{"compound": "monoclinic Cu₂O(SeO₄)", "space_group": "C2/m, monoclinic", "method": "r²SCAN+U", "net moment [μB/atom]": 0.00}